Simulation summary

hexagonal MoTaSe4 (space group No. 187) | PBE+D3(BJ) | volume of the unit cell (6 atoms) 123.2 Å³
orthorhombic CaMg2AsP (space group No. 65) | TPSS | volume of the unit cell 449.5 Å³ | number of formula units Z 4